Calculated properties

Q: What does r2SCAN+rVV10 give for BaMgBiSb (barium magnesium bismuth antimonide) (space group I4/mmm, No. 139)?
A: The interband ε2 (0.5 eV) is 6.5, the interband ε2 (0.75 eV) is 8.4, the interband ε2 (1 eV) is 3.4, the interband ε2 (1.25 eV) is 2.2, the interband ε2 (1.5 eV) is 2.3 and the interband ε2 (2 eV) is 3.2.